Computed values

* Co₂Pt₂O₇ in Fd-3m, #227, at 600 K: r²SCAN+U cubic-to-harmonic force ratio in percent at classical thermal displacements 17, percentage contribution of four-phonon processes to the scattering of heat-carrying phonons 12, 100 × κ_C/(κ_P + κ_C) 19